Computed values

Within PBEsol, hexagonal magnesium diboride is found to have a conventional cell volume of 28.41 Å³ and a number of formula units Z of 1.
Al₂FeU (space group Cmcm) was studied in r2SCAN, where its cell volume (16 atoms) equals 272.0 Å³.
Within r2SCAN, Fe₂CoNb₃ (space group P4/mmm) is found to have a unit cell volume of 87.37 Å³ and a number of formula units Z of 1.
Within PBEsol, NbCoNi2Si5 (space group Imm2) is found to have a unit cell volume of 245.0 Å³, a number of formula units Z of 2 and a volume per atom of 13.61 Å³.
TaCo3S4 (space group P-43m) was studied in r2SCAN (remark: not the ground state; doubtful: the cells may be in different spin or electronic states, so their differences needn't come from the stated change), where its volume of the conventional unit cell equals 154.5 Å³ and its number of atoms in the cell equals 8.
SnHg₃SeTe₃ (space group P4/mmm) was studied in HSE06, where its volume of the unit cell equals 222.7 Å³, its number of atoms in the cell equals 8 and its volume per atom equals 27.84 Å³.
TaGe2 (space group I4/mmm) was studied in PBEsol, where its cell volume equals 95.23 Å³ and its number of formula units Z equals 2.
Within SevenNet-l3i5 (machine-learned potential), Ba4Ti3O10 (space group Cmce) is found to have a cell volume (68 atoms) of 978.6 Å³.
CuNaO (space group P4/mmm) was studied in MACE-MPA-0 (machine-learned potential), where its cell volume equals 44.99 Å³ and its number of atoms in the cell equals 3.
ZrGaInZnN₄ (space group Pm) was studied in r²SCAN+SOC, where its unit-cell volume (8 atoms) equals 108.6 Å³.
hexagonal silver nickelate (space group P6₃/mmc) was studied in r2SCAN, where its unit cell volume (8 atoms) equals 90.48 Å³.
TaW₃ (space group R3̄m) was studied in HSE06, where its unit-cell volume (hexagonal axes, Z = 3) equals 194.7 Å³.
Mg4AlGa3As4O4 (space group P1) was studied in optPBE-vdW, where its cell volume V equals 278.7 Å³ and its number of formula units Z equals 1.
pyrite-type osmium diselenide was studied in PET-OMat (a learned potential that was trained on PBE), at its own relaxed structure and not DFT's, where its volume of the unit cell equals 217.9 Å³ and its number of atoms in the cell equals 12.
Within r2SCAN, ScNiS₂ (space group P3m1) is found to have a unit cell volume of 68.68 Å³, a number of atoms in the cell of 4 and a volume per atom of 17.17 Å³.
Ir₂Ti₃O₁₀ (space group Pmma) was studied in r2SCAN, where its volume of the unit cell equals 630.6 Å³, its number of atoms in the cell equals 60 and its volume per atom equals 10.51 Å³.
C26H26F6N8O6Si (space group P-1) was studied in r²SCAN+rVV10, where its unit-cell volume equals 678.2 Å³ and its number of atoms in the cell equals 73.
Within PBE, Pt₁₂Zr₂CaLi (space group I4/mmm) is found to have a unit cell volume (32 atoms) of 519.9 Å³.
Within GFN1-xTB (tight binding), Pt₇Mo (space group I4/mmm) is found to have a unit-cell volume (Z = 2) of 284.0 Å³.
ZnCd₂MgTe₄ (space group R3m) was studied in PET-OMat-S+D3(BJ) (machine-learned potential), where its unit-cell volume (hexagonal axes, 24 atoms) equals 782.8 Å³ and its volume per atom equals 32.62 Å³.
Within r2SCAN, NiCoY (space group Imma) is found to have a unit cell volume of 184.1 Å³ and a number of formula units Z of 4.
PdTiHf₂N (space group P4/mmm) was studied in r2SCAN, where its unit cell volume equals 78.50 Å³ and its number of formula units Z equals 1.
Al₃Co₄Sc (space group P4/mmm) was studied in r2SCAN, where its cell volume (8 atoms) equals 98.80 Å³ and its volume per atom equals 12.35 Å³.
PtRh (space group P4/nmm) was studied in LDA, where its cell volume V (4 atoms) equals 56.04 Å³ and its volume per atom equals 14.01 Å³.